- a-Si40N40O20, silicon-site europium, ⟨…⟩ over sites: r2SCAN meta-GGA (remark: the same calculation in HSE06 failed its lab check in oxides; a learned potential made the glass) trap level Et − Ev (0/-) 0.74 eV, trap level Et − Ev (-/2-) 2.83 eV
- CrCo2Zn2 in I4/mmm: r2SCAN meta-GGA maximum sphere-projected spin moment 1.37 μ_B
- V5MoAl2 in I4/mmm: r2SCAN meta-GGA D(EF) 0.56 per eV per atom
- Mn2H2I7 in P1: r2SCAN+U+rVV10 plasma energy ħω_p 0.50 eV, Fermi velocity vF (rms) 1.44 ×10⁵ m/s, interconnect figure of merit ρλ 309 ×10⁻¹⁶ Ω m², minimum plasma energy ħω_p 0.18 eV, ħω_p (max) 0.62 eV, resistivity–mean free path product along the best axis 201 ×10⁻¹⁶ Ω m²
- Sc2InYN4 in R-3m: PET-OMAD-S (machine-learned potential) compression modulus 177 GPa
- scheelite-type yttrium orthoarsenate, T = 600 K: r2SCAN meta-GGA phononic part of the thermal conductivity 5.8 W m⁻¹ K⁻¹, phonon thermal conductivity of the isotopically pure crystal 5.8 W m⁻¹ K⁻¹, lattice thermal conductivity κL for 100 nm grains 4.7 W m⁻¹ K⁻¹, lattice component of thermal diffusivity 1.8 mm²/s, heat capacity at constant volume (Cv) 3.22 MJ/(m³ K), Cv-weighted anharmonic phonon linewidth as % of frequency 2.3
- Ba3FeBi2O9 in P-3m1, at 6 GPa: r2SCAN meta-GGA (remark: without LO-TO splitting) top zone-centre optical mode 607 cm-1
- Rb2Cu2MnCl6 in C2/m: r2SCAN+U+rVV10 ΔEf -1.5 eV atom⁻¹
- orthorhombic InS(010)/hexagonal SrIn2P2(10-10) interface: r2SCAN+rVV10 with HSE06 band edges valence band discontinuity ΔEv (positive if higher in InS) -1.26 eV, conduction band discontinuity ΔEc (positive if higher in InS) -0.38 eV
- tetragonal TiSb2(110) on tetragonal ScPO4(110): r2SCAN+rVV10 (remark: this method failed a lab check: work of separation) work of interfacial separation 1.01 J/m2
- chromium(III) vanadate (CrVO4) in P21: r2SCAN+U C11 304 GPa, C12 148 GPa, C13 108 GPa, C22 232 GPa, C23 116 GPa, C33 350 GPa
- Mg4Co7P6 in Im-3m: r2SCAN meta-GGA interband contribution to ε2 at 3 eV 14, interband contribution to ε2 at 5 eV 9.4